Calculations on CsIn2NpI6 in R3 with r2SCAN+U yield a modulus of the Np atomic spin moment with SO coupling of 3.74 μB and a net spin moment μ_S from a spin-orbit calculation of 3.89 μB per formula unit.